compound & space group & system & theory & median mean free path of heat-carrying phonons [nm] & median group velocity of heat-carrying phonons [km s⁻¹] & median relaxation time of heat-carrying phonons [ps] \\
\hline
thorium triselenide & P21/m, No. 11 & at 600 K & r²SCAN+rVV10 & 16 & 1.4 & 9.7 \\
strontium aluminosilicate & P-3c1, No. 165 & at 600 K & r2SCAN & 5.7 & 3.1 & 2.5 \\
Sr5Te4Se & I4/mmm & at 300 K & r²SCAN+rVV10 & 30 & 1.8 & 15 \\
lanthanum pentaborate & P21/c, No. 14 & at 600 K & r2SCAN & 12 & 3.1 & 3.7 \\
Ga2Se2S & Imm2, No. 44 & at 600 K & r²SCAN+rVV10 & 29 & 2.1 & 12 \\
Ba2SiTe2S2 & P21/m, No. 11 & at 300 K & r²SCAN+rVV10 & 23 & 1.7 & 12 \\
Nd2CoPtO6 (neodymium cobalt platinum oxide) & P21/c, No. 14 & at 600 K & r²SCAN+U & 18 & 2.6 & 6.6 \\
fct iron platinum & - & at 600 K & r2SCAN & 6.9 & 2.3 & 2.6 \\
Zn5SeS4 & P3m1 & at 300 K & r2SCAN & 330 & 2.4 & 100 \\
MgZrPd2Sb2 (magnesium zirconium palladium antimonide) & I-42d, No. 122 & at 300 K & r2SCAN & 75 & 2.4 & 27 \\
K2CoS2 (potassium cobalt sulfide) & Ibam, No. 72 & at 300 K & r²SCAN+rVV10 & 15 & 2.1 & 5.4 \\
Ca3GaN3 (calcium gallium nitride) & Cmcm, No. 63 & at 600 K & r2SCAN & 11 & 3.2 & 3.0 \\